DFT results

Crystal; Symmetry; Case; Functional; Remark; Result
K2Ag3Br8; C2/m; -; r2SCAN+rVV10; -; "Ag–Br nearest-neighbor distance 2.53 Å; K–Br nearest-neighbor distance 3.23 Å"
Zr2Bi; I4/mmm; -; DFT-r2SCAN; -; "energy width ΔE of the hyperbolic window 0.00 eV; average interband contribution to Im(ε) in the 800–2500 nm range 31"
zinc blende magnesium sulphide; -; O on the S site (OS); r2SCAN with HSE06 band edges; -; "trap level Et − Ev (0/+) 0.41 eV; trap depth Ec − Et (0/+) 4.12 eV"
CaNi5P3; Cmcm; -; DFT-r2SCAN; -; "interband ε2 at 0.5 eV 63; interband ε2 at 0.75 eV 37; interband ε2 at 1 eV 31; interband ε2 at 1.25 eV 28; interband ε2 at 1.5 eV 24; interband ε2 at 2 eV 17"
V3S5; P1; -; DFT-r2SCAN; -; "distance to the convex hull 56 meV per atom; crystal binding energy relative to isolated atoms 4.71 eV atom⁻¹; mass density 3.82 g/cm3"
Ca3In2Sn; Cmmm; -; DFT-r2SCAN; -; "small-sphere absorption in water over the 400–700 nm range 24 μm²/μm³; small-sphere absorption in water over the 700–1350 nm range 4.3 μm²/μm³"
MgTiCuZn; F-43m; -; PET-OMat-S (machine-learned potential); without LO-TO splitting; highest phonon wavenumber at q = 0 (without LO–TO splitting) 279 cm⁻¹
La2IrCuC; P4/mmm; -; DFT-PBEsol; -; bulk modulus 105 GPa
SrLaCeN3; P3m1; (10-13) surface; DFT-r2SCAN; -; specific surface energy 0.89 J/m2
Sr3Ir2Ge3; Cmcm; -; DFT-r2SCAN; -; "average atomic basin volume of strontium from Bader analysis 19.7 Å^3; average atomic basin volume of iridium from Bader analysis 27.9 Å^3; average atomic basin volume of germanium from Bader analysis 25.4 Å^3"
CaNiSi3; I4mm; -; r2SCAN+SOC; -; calculated VBM–CBM gap 0.00 eV
PbHg3TeSe3; Cm; -; PET-OMat-S+D3(BJ) (machine-learned potential); -; "polycrystalline shear modulus in the Voigt-Reuss-Hill approximation 9.06 GPa; VRH-averaged elastic modulus E 24.79 GPa; Poisson's ratio (Voigt–Reuss–Hill average) 0.368; longitudinal wave speed cL in a polycrystal 2.323 km s⁻¹; speed of sound (shear waves, polycrystal) 1.063 km s⁻¹; Debye characteristic temperature from elastic data 114.3 K"
Ta5Mo; P-3m1; Mn substituting for Mo, 1 in 6; MACE-MPA-0 (machine-learned potential); -; ΔE_sub 0.24 eV
SrLaGa2; P21/m; -; DFT-r2SCAN; -; density of states at the Fermi energy 0.48 per eV per atom
Co3Pt; I4/mmm; -; DFT-r2SCAN; -; "ωp 5.93 eV; r.m.s. Fermi speed 4.28 ×10⁵ m/s; ρλ 8.28 ×10⁻¹⁶ Ω m²; lowest Drude plasma frequency 5.88 eV; maximum plasma frequency 5.96 eV; resistivity–mean free path product along the best axis 7.79 ×10⁻¹⁶ Ω m²"
La8As3Se5; R-3m; Te on the Se site (TeSe) (site 1 of 3), 1 in 10; DFT-PBEsol; -; ΔE_sub 1.02 eV
Na2PdP2O7; C2/c; at 300 K; DFT-r2SCAN; -; "phonon frequency at which cumulative κ_lat reaches 50% of the total 45 cm⁻¹; phonon frequency at which cumulative κ_lat reaches 90% of the total 191 cm⁻¹"
Cs2N2Br; C2/m; -; r2SCAN+rVV10; -; calculated lowest direct bandgap 0.53 eV
Sn2ZrS3Se3; P3m1; at 2 GPa; r2SCAN+D3(BJ); -; softest optical mode frequency at q = 0 (negative if unstable) 25.91 cm⁻¹
AgHg2InS4; Cm; -; r2SCAN+rVV10; -; "interband ε2 at 0.5 eV 2.1; interband ε2 at 0.75 eV 2.2; interband ε2 at 1 eV 2.2; interband ε2 at 1.25 eV 2.1; interband ε2 at 1.5 eV 2.1; interband ε2 at 2 eV 2.1"
GdYbS3; Cmcm; -; DFT-r2SCAN; -; "distance to the convex hull 54 meV per atom; crystal binding energy relative to isolated atoms 5.17 eV atom⁻¹; mass density 6.27 g/cm3; formation energy per atom including spin-orbit coupling -2.212 eV atom⁻¹"
La2Ti3O9; I23; -; DFT-r2SCAN; -; E_f -3.47 eV atom⁻¹
amorphous Al0.8Zr0.2O1.6 on Si; -; -; dielectric-dependent PBE0; "a learned potential made the glass; this method failed its lab check"; calculated gate dielectric bandgap 6.919 eV
non-crystalline Co–Fe–B (66 at.% Co, 20 at.% Fe and 14 at.% B); -; -; DFT-r2SCAN; a learned potential made the glass; "harmonic lattice specific heat CV at 100 K 0.230 kJ/(kg K); harmonic lattice specific heat CV at 150 K 0.321 kJ/(kg K); harmonic lattice specific heat CV at 200 K 0.373 kJ/(kg K); harmonic lattice specific heat CV at 250 K 0.405 kJ/(kg K); harmonic lattice specific heat CV at 300 K 0.425 kJ/(kg K); harmonic lattice specific heat CV at 400 K 0.448 kJ/(kg K)"